manganese tris(metaphosphate) (Pccn) by r²SCAN+U -> nearest neighbours (P–O) 1.48 Å, nearest neighbours (Mn–O) 1.90 Å
Cu2HfP2 (P-3m1) by r²SCAN -> nearest neighbours (Cu–P) 2.30 Å, nearest neighbours (Hf–P) 2.66 Å
ordered Cs1.5K0.5AuBi (Pm) by r²SCAN+rVV10 -> nearest neighbours (Au–Bi) 2.73 Å, nearest neighbours (K–Au) 3.52 Å, nearest neighbours (Cs–Au) 3.63 Å
HfGa2BaCl8 (P2/m) by r²SCAN+rVV10 -> nearest neighbours (Hf–Cl) 2.41 Å, nearest neighbours (Ga–Cl) 2.80 Å, nearest neighbours (Ba–Cl) 3.06 Å
La11Pd4Al9 (Cmmm) by r²SCAN -> nearest neighbours (Al–Al) 2.84 Å, nearest neighbours (Pd–Al) 2.85 Å, nearest neighbours (La–Pd) 2.97 Å, nearest neighbours (La–Al) 3.30 Å
Na2AlBr5 (Cmcm) by r²SCAN+rVV10 -> nearest neighbours (Al–Br) 2.40 Å, nearest neighbours (Na–Br) 2.84 Å
Na3Tl3PuBr8 (R-3m) by r²SCAN+U -> nearest neighbours (Na–Br) 3.00 Å, nearest neighbours (Pu–Br) 3.02 Å, nearest neighbours (Tl–Br) 3.34 Å
Nb2ScMgN4 (P2/m) by r²SCAN -> nearest neighbours (Nb–N) 2.18 Å, nearest neighbours (Mg–N) 2.19 Å, nearest neighbours (Sc–N) 2.21 Å
Zn4Ni15Zr (P4/mmm) by r²SCAN -> nearest neighbours (Ni–Ni) 2.48 Å, nearest neighbours (Ni–Zn) 2.48 Å, nearest neighbours (Zr–Ni) 2.54 Å
PuPt5 (F-43m) by r²SCAN -> nearest neighbours (Pt–Pt) 2.64 Å, nearest neighbours (Pu–Pt) 3.11 Å
SnPdCu2Se4 (I-42m) by r²SCAN -> nearest neighbours (Cu–Se) 2.39 Å, nearest neighbours (Pd–Se) 2.48 Å, nearest neighbours (Sn–Se) 2.61 Å
C6H5O2N (P-1) by r²SCAN+rVV10 -> nearest neighbours (C–H) 1.08 Å, nearest neighbours (H–O) 1.08 Å, nearest neighbours (C–O) 1.22 Å, nearest neighbours (C–N) 1.34 Å, nearest neighbours (C–C) 1.38 Å
NbPa3Tl4O12 (Im-3m) by r²SCAN -> nearest neighbours (Nb–O) 2.04 Å, nearest neighbours (Pa–O) 2.15 Å, nearest neighbours (Tl–O) 3.04 Å
In4IrSc5 (P4/mmm) by r²SCAN -> nearest neighbours (Sc–Ir) 2.79 Å, nearest neighbours (Sc–In) 3.12 Å
Al4Co5Hf (P4/mmm) by r²SCAN -> nearest neighbours (Co–Al) 2.48 Å, nearest neighbours (Hf–Co) 2.66 Å
PtY4PTe2 (P2/m) by r²SCAN+rVV10 -> nearest neighbours (Y–Pt) 2.80 Å, nearest neighbours (Y–P) 2.82 Å, nearest neighbours (Y–Te) 3.12 Å
Sc2Se (Pnma) by r²SCAN -> nearest neighbours (Sc–Se) 2.75 Å
CsCuS4 (P-1) by r²SCAN+rVV10 -> nearest neighbours (S–S) 2.08 Å, nearest neighbours (Cu–S) 2.30 Å, nearest neighbours (Cs–S) 3.43 Å
Pb4Ba5SbO15 (C2/m) by r²SCAN -> nearest neighbours (Sb–O) 1.98 Å, nearest neighbours (Pb–O) 2.12 Å, nearest neighbours (Ba–O) 2.70 Å
Am2CeN3 (Immm) by r²SCAN -> nearest neighbours (Ce–N) 2.49 Å, nearest neighbours (Am–N) 2.52 Å
AcSmNa2Te4 (P2/m) by r²SCAN+rVV10 -> nearest neighbours (Sm–Te) 3.16 Å, nearest neighbours (Na–Te) 3.20 Å, nearest neighbours (Ac–Te) 3.29 Å
Rh12CoMn3 (P4/mmm) by r²SCAN -> nearest neighbours (Co–Rh) 2.64 Å, nearest neighbours (Rh–Rh) 2.64 Å, nearest neighbours (Mn–Rh) 2.68 Å
ordered BaSb0.5As0.5 (Cm) by r²SCAN+rVV10 -> nearest neighbours (Sb–As) 2.68 Å, nearest neighbours (Ba–As) 3.27 Å
GaAu6Cu (I4/mmm) by r²SCAN -> nearest neighbours (Au–Ga) 2.71 Å, nearest neighbours (Cu–Au) 2.71 Å, nearest neighbours (Au–Au) 2.91 Å
AcCoOsO6 (P312) by r²SCAN+U -> nearest neighbours (Co–O) 1.90 Å, nearest neighbours (Os–O) 1.92 Å, nearest neighbours (Ac–O) 2.52 Å
Co19La5 (R-3m) by r²SCAN -> nearest neighbours (Co–Co) 2.34 Å, nearest neighbours (La–Co) 2.98 Å
Ta2SnTe4 (P2_1/c) by r²SCAN+rVV10 -> nearest neighbours (Ta–Te) 2.82 Å, nearest neighbours (Sn–Ta) 2.90 Å
Na6O(PO4)Br (F-43m) by r²SCAN -> nearest neighbours (P–O) 1.55 Å, nearest neighbours (Na–O) 2.21 Å, nearest neighbours (Na–Br) 3.32 Å
ordered Mg2In2.5Ga0.5 (P4/mmm) by r²SCAN -> nearest neighbours (In–Ga) 3.11 Å, nearest neighbours (Mg–In) 3.14 Å
Ga4NiSc (Cmcm) by r²SCAN -> nearest neighbours (Ni–Ga) 2.33 Å, nearest neighbours (Ga–Ga) 2.62 Å, nearest neighbours (Sc–Ga) 2.77 Å
Ga2Zn2Pt2Mg (R-3m) by r²SCAN -> nearest neighbours (Pt–Ga) 2.51 Å, nearest neighbours (Pt–Zn) 2.55 Å, nearest neighbours (Mg–Zn) 2.77 Å
stranskiite (CuZn2As2O8) by r²SCAN -> nearest neighbours (As–O) 1.67 Å, nearest neighbours (Cu–O) 1.90 Å, nearest neighbours (Zn–O) 1.95 Å